First-principles data

Crystal; Symmetry; Theory; Remark; Unit-cell volume [Å³]; Number of atoms in the cell
CoPtNi2Cu4; I4mm, #107; HISS; doubtful; 201.1; 16